Computed values

compound; symmetry; system; theory; remark; result
amorphous La₄₀O₆₀; -; Au dopant on a La site, ⟨…⟩ over sites; r²SCAN; "the same calculation in HSE06 failed its lab check; a learned potential made the glass"; "(+/0) level relative to the valence band maximum 0.14 eV; (0/−) level relative to the valence band maximum 1.42 eV; (−/2−) level relative to the valence band maximum 0.60 eV; (0/2−) level relative to the valence band maximum 1.01 eV"
Sr2TiO3F2; P4/nmm; O vacancy, site 4f at 0.75 0.25 0.29; HSE; further charges may be stable; "(2+/+) level relative to the valence band maximum 2.63 eV; (2+/+) level's depth below the conduction band minimum 1.33 eV; (+/0) level relative to the valence band maximum 3.29 eV; (+/0) level's depth below the conduction band minimum 0.67 eV"
Co₂In₂Ga intermetallic; Immm, no. 71; -; r²SCAN; -; "interband part of Im ε(ω) at a photon energy of 3 eV 14; interband part of Im ε(ω) at a photon energy of 5 eV 10"
calcium bismuth selenide Ca₂Bi₂Se₅; P-3m1, no. 164; self-localized electron; r2SCAN+rVV10; no self-trapped carrier was found; EST 0.00 eV
As₂Ca₆NS; P2₁/c, no. 14; -; r²SCAN; -; formation energy per atom -1.40 eV per atom
B2 MgRh; -; -; r²SCAN; -; "high-frequency edge of the phonon DOS 332 cm-1; first moment of the normalized phonon density of states 205 cm-1; Debye temperature from the mean phonon frequency 394 K; largest phonon DOS gap 102 cm-1; ZPVE 38.2 meV atom⁻¹; isochoric specific heat capacity (298 K) 0.357 kJ/(kg K)"
LaPtCu₂ intermetallic; R3m, no. 160; -; PET-OMat-S (machine-learned potential); -; frequency of the lowest Γ-point optical mode (negative values denote imaginary frequencies) 74.22 cm-1
Mn₂Sn intermetallic; P6₃/mmc, no. 194; -; r²SCAN; -; "largest local spin moment inside an integration sphere 4.04 Bohr magnetons; energy difference E_non-AM − EAM between the most stable non-altermagnetic and altermagnetic orders -158 meV per magnetic atom"
amorphous Si79Al12Ti9 oxynitride with 37% N; -; -; r²SCAN; a learned potential made the glass; formation energy per atom (ΔEf) -2.158 eV per atom
NiMn2Se4; Fd-3m; -; r²SCAN; -; "local magnetic moment on Ni -1.08 Bohr magnetons; local magnetic moment on Mn 3.78 Bohr magnetons; local magnetic moment on Se -0.14 Bohr magnetons"
NiAs-type CoSe; -; -; r²SCAN; -; "mean Bader basin volume V_Bader of Co 10.9 Å^3; mean Bader basin volume V_Bader of Se 20.4 Å^3"
LuPdSn; P-62m; -; r²SCAN; -; "hyperbolic bandwidth 0.00 eV; average imaginary part of the interband relative permittivity (800–2500 nm) 23"
Ca₄O₂₀Si₄Ti₃Zr; P-1, no. 2; -; r²SCAN; -; "electron effective mass for density of states calculations 4.8 m_e; effective density of states at the conduction band edge at room temperature 2.7e+20 cm⁻³; E_CB2 − E_CB1 0.06 eV; mh* 4.2 m_e; hole density-of-states effective mass 5.9 m_e; effective density of states in the valence band at room temperature 3.6e+20 cm⁻³"
Mg₂Zr₂Sc intermetallic; I4/mmm, no. 139; -; r²SCAN; -; "elastic tensor component C33 85.42 GPa; elastic tensor component C44 55.46 GPa; VRH Poisson's ratio 0.274; longitudinal wave speed cL in a polycrystal 5.209 km/s; vt (polycrystal) 2.907 km/s; Debye temperature from elastic constants 339.8 K"
L10 PtZn; -; -; r²SCAN; -; "N(EF) with SOC 0.21 per eV per atom; cohesive energy including spin-orbit coupling 3.91 eV per atom"
Sr3In9Sn2; Immm; -; r²SCAN; -; "indium 5s occupation number per atom 1.2; normalized first moment of the occupied In 5s projected density of states about EF -5.49 eV; indium 5p occupation number per atom 2.2; normalized first moment of the occupied In 5p projected density of states about EF -2.99 eV; tin 5s occupation number per atom 1.5; normalized first moment of the occupied Sn 5s projected density of states about EF -6.90 eV"